Simulation summary

| crystal | space group | system | method | remark | result |
|---|---|---|---|---|---|
| K6H2I3Br | C2/m | - | r2SCAN+rVV10 | - | convex hull distance ΔE_hull 48 meV per atom; E_coh per atom 2.57 eV/atom; density 2.75 g cm⁻³; ΔH_f (incl. SOC) -1.223 eV/atom |
| LaZrCo | P4/nmm | - | r²SCAN | - | CIE L* 78; a* value 4; b* value -4; CIELAB chroma 6 |
| amorphous ZnSnO₃ | - | C interstitial (Cᵢ), mean over sites | HSE06 | this method failed its lab check; a learned potential made the glass; only 3 of 6 sites gave a value | ε(4+/3+) − E_v 2.64 eV; E_c − ε(4+/3+) -0.11 eV |
| Sr₃DyO₄ | C2/m | - | r2SCAN+rVV10 | - | atomic volume 16 Å3/atom |
| weberite-type Y₃TaO₇ | C222₁ | temperature: 1600 | PET-MAD, by classical dynamics at 300 K | - | linear expansion coefficient α at room temperature from uMLIP molecular dynamics 10.0 ×10⁻⁶ K⁻¹ |
| AlVO₄ | I-4 | - | r²SCAN | - | zz component of the Al electric-field-gradient tensor in its principal axis system 0.00 ×10²¹ V/m²; zz component of the V electric-field-gradient tensor in its principal axis system -0.127 ×10²¹ V/m²; quadrupole asymmetry parameter for vanadium 0.00; magnitude of the V quadrupole coupling constant 0.160 MHz; max. NQR freq. (V) 0.034 MHz; zz component of the O electric-field-gradient tensor in its principal axis system 4.22 ×10²¹ V/m² |
| In₄PN₂Sb | Pm | - | vdW-DF3-opt1 | - | DOS within ~0.2 eV of E_F 0.161 states/eV per atom |
| Zr3Pd2Al7 | R-3m | - | r²SCAN | - | CIE L* 77; a* value 1; b* value 1; CIELAB chroma 1 |
| Rh6PtSn | C2/m | - | r²SCAN | - | minimum Rh–Rh interatomic distance 2.70 angstrom; Rh–Pt nearest-neighbor distance 2.71 angstrom; Rh–Sn nearest-neighbor distance 2.74 angstrom |
| TiNi₉In₂ | P4/mmm | - | r²SCAN | - | saturation magnetisation μ_0M_s 0.13 T; spin polarization at the Fermi level -78 % |
| Rh₃AgCu₄ | Cm | - | GGA-PBEsol | - | calculated band gap 0.0 eV |
| Ba₂SrPbPt₂O₆ | Cm | +1.6% biaxial strain in the (010) plane | GGA-PBEsol | - | strain energy E_s 4.840 meV per atom; mean in-plane normal stress in the tension-positive convention 2.867 GPa |